{"compound": "ordered HgSnAs0.5Sb1.5", "space_group": "No. 42", "method": "PBEsol", "mean atomic volume [Å^3/atom]": 33}
{"compound": "Fe11Si5", "space_group": "No. 221", "method": "OFR2", "mean atomic volume [Å^3/atom]": 10}
{"compound": "Li7TaO6", "space_group": "No. 146", "method": "r²SCAN", "mean atomic volume [Å^3/atom]": 9}
{"compound": "Ca2IrPd3Sn4", "space_group": "No. 115", "method": "r²SCAN", "mean atomic volume [Å^3/atom]": 22}